Q: What does r²SCAN+U give for Ba2La2Mn4O11 (Cmmm) (at 300 K)?
A: The lattice thermal conductivity along the a axis within a single 100 nm grain is 2.7 W m-1 K-1, the intragrain lattice thermal conductivity along b for a grain size of 100 nm is 2.5 W m-1 K-1 and the c-axis lattice thermal conductivity of a single 100 nm grain is 3.8 W m-1 K-1.

Task: estimate the r²SCAN result for ordered BaW0.5Mo0.5O4 (I-4) (absolute temperature 300 K).
Answer: lattice thermal conductivity along the a axis within a single 100 nm grain 1.8 W m-1 K-1, intragrain lattice thermal conductivity along b for a grain size of 100 nm 1.8 W m-1 K-1 and c-axis lattice thermal conductivity of a single 100 nm grain 1.6 W m-1 K-1

Q: What does r²SCAN give for La1 Mg1 O6 Sr1 Ta1 (Pc) (absolute temperature 600 K)?
A: The lattice thermal conductivity along the a axis within a single 100 nm grain is 1.8 W m-1 K-1, the intragrain lattice thermal conductivity along b for a grain size of 100 nm is 1.6 W m-1 K-1 and the c-axis lattice thermal conductivity of a single 100 nm grain is 1.8 W m-1 K-1.

Q: What does r²SCAN give for Al2 O6 Si1 Zn1 (C2/c) (absolute temperature 600 K)?
A: The lattice thermal conductivity along the a axis within a single 100 nm grain is 3.6 W m-1 K-1, the intragrain lattice thermal conductivity along b for a grain size of 100 nm is 1.6 W m-1 K-1 and the c-axis lattice thermal conductivity of a single 100 nm grain is 2.4 W m-1 K-1.

Task: estimate the r²SCAN+U result for Cr1 O6 Pr1 Te1 (P-31c) (absolute temperature 300 K).
Answer: lattice thermal conductivity along the a axis within a single 100 nm grain 6.0 W m-1 K-1, intragrain lattice thermal conductivity along b for a grain size of 100 nm 6.0 W m-1 K-1 and c-axis lattice thermal conductivity of a single 100 nm grain 4.7 W m-1 K-1

Task: estimate the r²SCAN result for La1 S3 Sc1 (Pnma) (absolute temperature 600 K).
Answer: lattice thermal conductivity along the a axis within a single 100 nm grain 0.83 W m-1 K-1, intragrain lattice thermal conductivity along b for a grain size of 100 nm 1.4 W m-1 K-1 and c-axis lattice thermal conductivity of a single 100 nm grain 0.96 W m-1 K-1

Q: What does r²SCAN+U give for MnUO4 (Imma) (at 300 K)?
A: The lattice thermal conductivity along the a axis within a single 100 nm grain is 5.3 W m-1 K-1, the intragrain lattice thermal conductivity along b for a grain size of 100 nm is 6.5 W m-1 K-1 and the c-axis lattice thermal conductivity of a single 100 nm grain is 3.8 W m-1 K-1.

Q: What does r²SCAN give for Hf1 La1 O6 Sb1 (P-31c) (absolute temperature 600 K)?
A: The lattice thermal conductivity along the a axis within a single 100 nm grain is 2.6 W m-1 K-1, the intragrain lattice thermal conductivity along b for a grain size of 100 nm is 2.6 W m-1 K-1 and the c-axis lattice thermal conductivity of a single 100 nm grain is 2.0 W m-1 K-1.